Calculated properties

Task: estimate the r²SCAN result for MgHf (P-3m1).
Answer: Drude plasma energy ħΩ_p 3.28 eV, root mean square (RMS) electron velocity on the Fermi surface 4.21 ×10⁵ m/s, ρ_0λ product 20.7 ×10⁻¹⁶ Ω m², minimum plasma frequency 2.20 eV, ħω_p (max) 3.71 eV and resistivity–mean free path product along the best axis 16.7 ×10⁻¹⁶ Ω m²

Task: estimate the r²SCAN result for the W2B/ZnO (0001) contact.
Answer: areal energy density of the interface 1.54 J/m2